Simulation summary

- tetragonal bismuth oxyselenide (space group I4/mmm): r2SCAN volume of the unit cell (Z = 2) 186.2 Å³
- stannite CZGeSe: revPBE volume of the unit cell (16 atoms) 371.5 Å³